Computed values

When LiMnF3 (No. 182) is calculated with WC (remark: not the ground state), the net magnetic moment per formula unit is 5.0 μB.

We ran DFT-PBE on TiCo2Al (No. 123) (remark: another spin order may be lower) and found that its net magnetic moment per formula unit is 0.81 μB.

When Nb2IrAl3 (No. 194) is calculated with DFT-r2SCAN, the net magnetic moment per formula unit is 0.00 μB.

When CaHg3O2 (C2/m) is calculated with DFT-r2SCAN, the net magnetic moment per formula unit is 0.00 μB.

When CoFe2Cu2 (No. 10) is calculated with r²SCAN+SOC (remark: another spin order may be lower), the net magnetic moment per formula unit is 7.47 μB.

When Mg2Cr2O7 (No. 12) is calculated with DFT-r2SCAN, the net magnetic moment per formula unit is 2.00 μB.

When InTi4N5 (No. 10) is calculated with DFT-r2SCAN, the net magnetic moment per formula unit is 0.00 μB.

We ran DFT-r2SCAN on RbSr2AsI2 (No. 194) and found that its net magnetic moment per formula unit is 0.00 μB.

We ran DFT-r2SCAN on Cu2ZnTiO4 (No. 10) and found that its net magnetic moment per formula unit is 0.00 μB.

We ran rSCAN on MnFe (R-3m) and found that its net magnetic moment per formula unit is 4.63 μB.

We ran DFT-PBEsol on VC (No. 194) (remark: doubtful) and found that its net magnetic moment per formula unit is 0.00 μB.

We ran DFT-PBEsol on NaCl-type ThN and found that its net magnetic moment per formula unit is 0.00 μB.

We ran DFT-HSE06 on KAlH4 (F-43m) and found that its net magnetic moment per formula unit is 0.00 μB.

We ran r²SCAN+rVV10 on CuGaSiTe4 (No. 82) and found that its net magnetic moment per formula unit is 0.00 μB.

We ran DFT-HSE06 on Fe2CoPtNi2 (No. 99) (remark: another spin order may be lower) and found that its net magnetic moment per formula unit is 10.02 μB.

We ran vdW-DF-cx on D8m Cr5Si3 and found that its net magnetic moment per formula unit is 0.00 μB.

We ran DFT-HSE06 on rhombohedral V2O3 (remark: other calculations of this phase find no net moment) and found that its net magnetic moment per formula unit is 4.00 μB.

When Ba2UCrO6 (No. 225) is calculated with PBEsol+U (remark: other calculations of this phase find no net moment), the net magnetic moment per formula unit is 4.0 μB.

When CoNiPt2 (No. 139) is calculated with DFT-r2SCAN, the net magnetic moment per formula unit is 3.79 μB.

When Mg4CdPbBi2 (No. 160) is calculated with DFT-r2SCAN, the net magnetic moment per formula unit is 0.00 μB.

When MnRhZn2 (Fm-3m) is calculated with DFT-r2SCAN, the net magnetic moment per formula unit is 0.00 μB.

We ran r²SCAN+rVV10 on ZnSnO2 (No. 31) and found that its net magnetic moment per formula unit is 0.00 μB.

When Sc4Se5S (C2/m) is calculated with DFT-HSE06, the net magnetic moment per formula unit is 0.00 μB.

We ran DFT-r2SCAN on Rb2Mg3SiAs4 (No. 21) and found that its net magnetic moment per formula unit is 0.00 μB.

When TiZrVSe6 (No. 146) is calculated with rVV10 (remark: another spin order may be lower), the net magnetic moment per formula unit is 1.18 μB.

When CdFe2O4 spinel ferrite is calculated with RPBE (remark: in its own antiferromagnetic order), the net magnetic moment per formula unit is 0.00 μB.

We ran DFT-PBEsol on KAu3(CN)4 (No. 166) and found that its net magnetic moment per formula unit is 0.00 μB.

When FePt (No. 166) is calculated with DFT-PBE, the net magnetic moment per formula unit is 3.19 μB.

When cubic PbHfO3 (No. 221) is calculated with DFT-HSE06, the net magnetic moment per formula unit is 0.00 μB.

We ran DFT-r2SCAN on Al2Ge2O7 (C2/c) and found that its net magnetic moment per formula unit is 0.00 μB.

We ran DFT-r2SCAN on K2PtTe2 (No. 71) and found that its net magnetic moment per formula unit is 0.00 μB.

We ran DFT (LDA) on FeNi2 (I4/mmm) and found that its net magnetic moment per formula unit is 3.51 μB.